First-principles data

At the PBEsol+DMFT level, NbMnGaC (niobium manganese gallium carbide) (#187) shows a γel of 23.276 mJ/(mol K²). At the PBEsol+DMFT level, intermetallic V₃Cr₃Au₂ (#155) (1 + 1 superlattice) shows a γel of 48.216 mJ/(mol K²). At the PBEsol+DMFT level, ScNb₃C₂P₂ (#156) (+0.5% uniaxial strain along [1-100]) shows a γel of 4.744 mJ/(mol K²). At the PBEsol+DMFT level, intermetallic RhNiIn₂ (#225) shows a γel of 6.588 mJ/(mol K²). According to PBEsol+DMFT, intermetallic IrRu₄Ag₃ (#156) (on the lattice of IrCo4Ag3) has a γel of 12.320 mJ/(mol K²). At the PBEsol+DMFT level, intermetallic PtNi₂Cu₃ (#187) shows a γel of 18.984 mJ/(mol K²). At the PBEsol+DMFT level, intermetallic NbW₂Mo₅ (#139) shows a γel of 11.176 mJ/(mol K²). According to PBEsol+DMFT, La2Pd2O3N (Fmmm) (on the lattice of La2Ni2O3N) has a γel of 3.824 mJ/(mol K²). At the PBEsol+DMFT level, TaCoGe (tantalum cobalt germanide) (#129) (-0.75% uniaxial strain along [001]) shows a γel of 3.360 mJ/(mol K²). At the PBEsol+DMFT level, Ti6InSn (Pmm2) shows a γel of 21.248 mJ/(mol K²). According to PBEsol+DMFT, Zr₃TiBi₂P₂ (zirconium titanium bismuth phosphide) (#156) has a γel of 5.640 mJ/(mol K²). According to PBEsol+DMFT, intermetallic Ti₃Mg₂ (#166) (-2.4% biaxial strain in the (0001) plane) has a γel of 35.090 mJ/(mol K²). At the PBEsol+DMFT level, intermetallic MoAl (#194) shows a γel of 3.554 mJ/(mol K²). At the PBEsol+DMFT level, TiGe (titanium germanide) (#198) shows a γel of 5.632 mJ/(mol K²). At the PBEsol+DMFT level, Cr₈N (chromium nitride) (#136) shows a γel of 30.474 mJ/(mol K²). According to PBEsol+DMFT, intermetallic MoPt₅Cu₄ (#123) has a γel of 17.30 mJ/(mol K²). According to PBEsol+DMFT, the (001) surface of V (Pm-3n) (6.5 Å film) has a γel of 6.170 mJ/(mol K²). According to PBEsol+DMFT, a sheet of Ni2SnTe2 (P63/mmc) (2 layers) has a γel of 8.425 mJ/(mol K²). At the PBEsol+DMFT level, intermetallic Fe₃Sn₂ (#166) (at 6 GPa) shows a γel of 102.80 mJ/(mol K²). According to PBEsol+DMFT, Nb₂WC₂ (niobium tungsten carbide) (#160) has a γel of 6.385 mJ/(mol K²). At the PBEsol+DMFT level, Co3IrGa4 (Pmmm) shows a γel of 19.960 mJ/(mol K²). According to PBEsol+DMFT, V₄ZnAlN₂ (vanadium zinc aluminum nitride) (#187) has a γel of 14.856 mJ/(mol K²). At the PBEsol+DMFT level, intermetallic HfV₄ (#12) shows a γel of 23.755 mJ/(mol K²). According to PBEsol+DMFT, ReVS₄ (rhenium vanadium sulfide) (#160) has a γel of 18.864 mJ/(mol K²).